TaS<sub>2</sub> in Pa-3; MACE-MPA-0 (machine-learned potential) (remark: doubtful: it includes the strain energy of another functional's geometry); energy relative to the P-6m2 phase: 468.4 meV atom⁻¹